Simulation summary

| Formula | Space group | System | Theory | Remark | Result |
|---|---|---|---|---|---|
| (10-13) ThHg<sub>2</sub> surface | P6<sub>3</sub>/mmc | - | r2SCAN+rVV10 | - | surface energy σ 1.29 J m⁻² |
| Ca3LaAs3 | P213 | - | r2SCAN+rVV10 | - | Pugh's ratio B/G 1.63; longitudinal sound velocity 4.68 km s⁻¹; transverse sound velocity 2.72 km s⁻¹; mean sound speed 3.02 km s⁻¹; Debye temperature (Θ<sub>D</sub>) 303 K; minimum lattice contribution to the thermal conductivity 0.64 W m⁻¹ K⁻¹ |
| CaHgBr<sub>2</sub> | R-3m | - | HISS | - | calculated lowest direct band-gap energy E<sub>dir</sub> 4.177 eV |
| Ba<sub>7</sub>Cl<sub>2</sub>F<sub>12</sub> | P-6 | electrons in the conduction band | r2SCAN+SOC | - | Seebeck coefficient at 600 K and a carrier concentration of 1e+18 cm⁻³ -533 uV/K; Seebeck coefficient at 600 K and a carrier concentration of 1e+19 cm⁻³ -336 uV/K; Seebeck coefficient at 600 K and a carrier concentration of 1e+20 cm⁻³ -154 uV/K; Seebeck coefficient at 600 K and a carrier concentration of 1e+21 cm⁻³ -23 uV/K |
| Ti<sub>2</sub>CoIr<sub>2</sub>CuIn<sub>2</sub> | P-4m2 | - | r2SCAN | - | DOS at E<sub>F</sub> 0.55 per eV per atom |
| Nb<sub>5</sub>Mo<sub>4</sub>Mn | P4/mmm | - | r2SCAN | - | logarithmic volume derivative of the magnetic moment 3.28; incompressibility K 190 GPa |
| SrPd<sub>4</sub>Ag<sub>8</sub> | I4/mmm | - | r2SCAN | - | worst-axis resistivity scaling figure of merit ρ<sub>0</sub> × λ 16.0 ×10⁻¹⁶ Ω m² |
| Ru<sub>2</sub>Si contact on Si (100), with segregated Se | - | - | r2SCAN with HSE06 band edges | this method failed its lab check | n-type barrier height 0.46 eV; p-type barrier height 0.66 eV |
| B2PAs | Pmc21 | - | LDA | - | calculated E<sub>gap</sub> 0.76 eV |
| KCu<sub>7</sub>CdO<sub>2</sub>(SeO<sub>3</sub>)<sub>2</sub>Cl<sub>9</sub> | C2/m | - | r2SCAN | - | density-of-states mass of conduction electrons 4.2 m_e; N<sub>c</sub> at 300 K 2.2e+20 cm^-3; ΔE to next CB (same spin) 0.01 eV; m<sub>h</sub> 5.2 m_e; m<sub>dh</sub>* 7.4 m_e; valence band effective density of states N<sub>v</sub> at 300 K 5.1e+20 cm^-3 |
| C<sub>3</sub>H<sub>7</sub>MgNO<sub>7</sub> | P2<sub>1</sub>2<sub>1</sub>2<sub>1</sub> | - | r2SCAN+rVV10 | - | E<sub>form</sub> -1.05 eV/atom |
| ZrTaAu | P4/nmm | - | r2SCAN | - | interband part of Im ε(ω) at a photon energy of 0.5 eV 48; interband part of Im ε(ω) at a photon energy of 0.75 eV 32; interband part of Im ε(ω) at a photon energy of 1 eV 21; interband part of Im ε(ω) at a photon energy of 1.25 eV 21; interband part of Im ε(ω) at a photon energy of 1.5 eV 21; interband part of Im ε(ω) at a photon energy of 2 eV 18 |